Cd5 In1 Pd2 (space group P3m1, #156) was studied in PET-OMat-S (machine-learned potential), where its unit cell volume (8 atoms) equals 166.8 Å³. eta-AuSn4 (space group Ccce) was studied in PBEsol, where its unit-cell volume (Z = 4) equals 497.5 Å³.